r²SCAN+rVV10 run on tetragonal Ni3P (110)/SiC (110) (F-43m) interface (remark: this method failed a lab check: work of separation) finished: work of separation = 2.63 J/m^2
r²SCAN+rVV10 run on C16H16O3 (space group P-1, No. 2) finished: average C Bader charge = 0.16 e, average H Bader charge = 0.06 e, average O Bader charge = -1.16 e
r²SCAN+rVV10 run on C11H7ClN4O (space group P-1, No. 2) finished: effective electron mass at 6° to the a direction = 2.5 m0, electron effective mass at 21° from the b axis = 24 m0, electron effective mass along a direction 15° from the reciprocal axis c* = 41 m0
HSE run on glassy Zr33.33O66.67, Zr-site Se (remark: this method missed its lab check; a learned potential made the glass; often inside a band) finished: std. dev. over sites, vertical level vs. VBM, 0 → +1 = 0.11 eV
r²SCAN run on ZnBe2Te3 (space group Cc), at 600 K finished: cubic force at classical thermal amplitudes (% of harmonic) = 25, % of heat-carrying phonon scattering from 4ph processes = 14, Wigner coherence term as a percentage of total κL = 2
r²SCAN run on Zr4RuRh3 (space group P4/mmm, No. 123) finished: average Zr Bader charge = 1.56 e, average Ru Bader charge = -1.56 e, average Rh Bader charge = -1.57 e
rev-vdW-DF2 run on ordered Ta2Ge0.5Si0.5 (space group P4/mcc, No. 124), (101) slab, 3.9 Å slab (remark: doubtful: it includes the strain energy of another functional's geometry) finished: specific surface energy = 2.4 J/m^2
r²SCAN+U run on NaNi3O6 (space group C2/m, No. 12) finished: average Na Bader charge = 0.90 e, average Ni Bader charge = 1.51 e, average O Bader charge = -0.91 e